Crystal  Symmetry  Method  Shortest F nearest-neighbour distance [angstrom]  Longest center-to-vertex distance in the F coordination polyhedron [angstrom]
SrCaNi4F12  #12  DFT-HSE06  1.989  2.042